Simulation summary

crystal, space group, system, theory, result
K2LaPuSe4, P2/m, -, r²SCAN+rVV10 shifted to the HSE06 gap, "calculated optical absorption onset relative to Eg 0.31 eV; direct absorption onset at α = 10 μm⁻¹ 2.53 eV; optical absorption coefficient for vertical transitions at a wavelength of 589 nm 0.00 per μm; ideal solar cell efficiency η (thickness L = 0.5 μm, direct absorption) 12.7 %"
Sc4O, Pm-3m, -, DFT-r2SCAN, lattice parameter a 4.553 Å
zircon (ZrSiO4), -, Zr 3d5/2, DFT-HSE06, VBM-referenced binding energy (BE) 178.41 eV
LiAgBr2, P-4m2, -, r²SCAN+rVV10, hull distance 48 meV per atom; cohesive energy per atom 2.98 eV/atom; crystallographic density Dx 4.24 g/cm3
Mg2Pb, Fm-3m, "substitutional Ag impurity at the Mg site (Ag_Mg), substitution level 1/16", DFT-PBEsol, density of states N(E) averaged over approximately EF ± 0.4 eV 0.169 states/eV per atom
La6TeSe2S3, C2/m, -, r²SCAN+rVV10, volume-specific absorption cross-section σ_abs/V of a small sphere in H₂O (400–700 nm) 32 μm²/μm³; volume-specific absorption cross-section σ_abs/V of a small sphere in H₂O (700–1350 nm) 13 μm²/μm³
wurtzite-stannite Cu2CdGeSe4, -, "substitutional F impurity at the Se site (F_Se), 4b site (0.23, 0.85, 0.86), under growth conditions most favorable to the defect", r²SCAN with HSE06 band edges, defect formation energy with EF halfway between the VBM and CBM 1.30 eV
I4/mmm NbPd3(001) on C2/m Gd3BiO3(100), -, -, r²SCAN+rVV10, closest atomic contact across the interface 2.00 Å; interfacial dipole shift 1.99 eV
GeAsS, Pnna, at 300 K, r²SCAN+rVV10, cutoff frequency for 50% of the phonon heat transport in 100 nm grains 49 1/cm; cutoff frequency for 90% of the phonon heat transport in 100 nm grains 127 1/cm
Ba2SrZn3F12, R-3m, -, DFT-r2SCAN, nearest-neighbour Zn–F distance 2.01 Å; nearest-neighbour Ba–F distance 2.50 Å; nearest-neighbour Sr–F distance 2.58 Å
Cs2TeO2F4, I4/mmm, P = 1 GPa, B3PW91, calculated minimum direct energy gap 5.625 eV
Y3ZnIn2, P-3m1, -, DFT-r2SCAN, hyperbolic spectral bandwidth Δ(ħω) 0.00 eV; average interband ε₂ between 800 and 2500 nm 23